{"formula": "AuNaSn", "sg": "Pnma", "xc": "r2SCAN", "average Bader volume of Na [Å3]": 9.7, "average Bader volume of Au [Å3]": 32.9, "average Bader volume of Sn [Å3]": 27.4}